{"formula": "rock-salt VN", "sg": "Fm-3m", "xc": "PBE", "unit cell volume (8 atoms) [Å³]": 70.19}
{"formula": "B1 lanthanum monoselenide", "xc": "PET-MAD-S 1.6 (machine-learned potential)", "unit cell volume (8 atoms) [Å³]": 227.1}
{"formula": "TiMn2S6", "sg": "C2/m", "xc": "r2SCAN+rVV10", "unit cell volume (Z = 2) [Å³]": 340.9, "volume per atom [Å³]": 18.94}
{"formula": "GaCuMg2", "sg": "Cmcm", "xc": "r2SCAN", "unit cell volume (16 atoms) [Å³]": 275.4}
{"formula": "LiTiHF6", "sg": "P-1", "xc": "HSEsol", "unit cell volume [Å³]": 276.1, "number of atoms in the cell": 18, "volume per atom [Å³]": 15.34}
{"formula": "AlGa3AsP2Sb", "sg": "Pm", "xc": "PET-OMat-S (machine-learned potential)", "unit cell volume (8 atoms) [Å³]": 188.7}
{"formula": "Al4C2SSe", "sg": "I-4", "xc": "PBEsol", "unit cell volume [Å³]": 252.6, "number of atoms in the cell": 16, "volume per atom [Å³]": 15.79}
{"formula": "LiBC", "sg": "P63/mmc", "xc": "r2SCAN", "unit cell volume (6 atoms) [Å³]": 45.44, "volume per atom [Å³]": 7.573}
{"formula": "MoV2O8", "sg": "P2_1/m", "xc": "r2SCAN+rVV10", "unit cell volume [Å³]": 1758, "number of atoms in the cell": 132, "volume per atom [Å³]": 13.32}
{"formula": "ReBa2NaO6", "sg": "Fm-3m", "xc": "r2SCAN", "unit cell volume (40 atoms) [Å³]": 571.2}
{"formula": "ordered Ge0.75Si0.25", "sg": "Pmma", "xc": "r2SCAN", "unit cell volume (32 atoms) [Å³]": 706.9}
{"formula": "cubic perovskite CsCaF3", "sg": "Pm-3m", "xc": "r2SCAN", "unit cell volume [Å³]": 92.15, "number of atoms in the cell": 5}
{"formula": "fcc calcium", "xc": "SCAN", "unit cell volume (4 atoms) [Å³]": 170.4}
{"formula": "BiFeCaPbO6", "sg": "F-43m", "xc": "MACE-MPA-0 (machine-learned potential)", "unit cell volume [Å³]": 551.0, "number of formula units Z": 4}
{"formula": "CaZrSeO6", "sg": "P312", "xc": "PET-OMAD-S+D3(BJ) (machine-learned potential)", "unit cell volume (Z = 1) [Å³]": 112.4, "volume per atom [Å³]": 12.49}
{"formula": "Mo2W6V3", "sg": "C2/m", "xc": "r2SCAN", "unit cell volume (Z = 2) [Å³]": 332.9, "volume per atom [Å³]": 15.13}
{"formula": "YSr3SbTe3", "sg": "P4/mmm", "xc": "r2SCAN+rVV10", "unit cell volume [Å³]": 278.9, "number of formula units Z": 1, "volume per atom [Å³]": 34.86}
{"formula": "corundum (alumina)", "xc": "MACE-MPA-0 (machine-learned potential)", "unit cell volume (hexagonal axes) [Å³]": 262.1, "number of formula units Z": 6}
{"formula": "Al2Pt2LuMg", "sg": "P-3m1", "xc": "r2SCAN+rVV10", "unit cell volume [Å³]": 104.4, "number of atoms in the cell": 6}
{"formula": "NbPd6Cu", "sg": "P4/mmm", "xc": "r2SCAN", "unit cell volume [Å³]": 118.0, "number of atoms in the cell": 8}
{"formula": "AlEr2Si2", "sg": "Immm", "xc": "r2SCAN", "unit cell volume (Z = 2) [Å³]": 196.5}
{"formula": "Zn2Na2CSe", "sg": "P4mm", "xc": "PET-OMat-S (machine-learned potential)", "unit cell volume (Z = 1) [Å³]": 109.8}
{"formula": "BeCdNCl", "sg": "P3m1", "xc": "LDA", "unit cell volume [Å³]": 65.28, "number of atoms in the cell": 4, "volume per atom [Å³]": 16.32}
{"formula": "VAlC2", "sg": "P6_3mc", "xc": "PET-OMat-S (machine-learned potential)", "unit cell volume [Å³]": 94.55, "number of atoms in the cell": 8, "volume per atom [Å³]": 11.82}
{"formula": "In2PdSiSe6", "sg": "P-1", "xc": "r2SCAN+rVV10", "unit cell volume (Z = 8) [Å³]": 2152, "volume per atom [Å³]": 26.90}
{"formula": "rutile MoO2", "sg": "P42/mnm", "xc": "HSE06", "unit cell volume (6 atoms) [Å³]": 67.68}
{"formula": "Sr2ZnN2", "sg": "Fmmm", "xc": "LDA+U", "unit cell volume (20 atoms) [Å³]": 359.6}
{"formula": "Pt6Rh5Co", "sg": "Immm", "xc": "r2SCAN", "unit cell volume (Z = 2) [Å³]": 345.6, "volume per atom [Å³]": 14.40}
{"formula": "tantalum trialuminide", "sg": "P4/mmm", "xc": "PET-OMAD-S (machine-learned potential)", "unit cell volume [Å³]": 65.30, "number of atoms in the cell": 4}
{"formula": "VTaO4", "sg": "I4_1md", "xc": "r2SCAN", "unit cell volume [Å³]": 265.2, "number of formula units Z": 4}
{"formula": "ZnPdSrBa", "sg": "R3m", "xc": "r2SCAN", "unit cell volume (hexagonal axes, Z = 3) [Å³]": 428.3}
{"formula": "Cd3AgAu3Co", "sg": "P4mm", "xc": "PBE", "unit cell volume (8 atoms) [Å³]": 145.2}